Simulation summary

* rhombohedral GeTe (11-20) contacted by NbRh3 (100): r²SCAN+rVV10 with HSE06 band edges (remark: this method failed a lab check: a barrier's change between two metals on one substrate) Schottky barrier Φn 0.694 eV
* Al4SiC4 (10-10) contacted by Hf (0001): r²SCAN+rVV10 with HSE06 band edges (remark: this method failed a lab check: a barrier's change between two metals on one substrate) Schottky barrier Φn 0.76 eV, Schottky barrier Φp 1.18 eV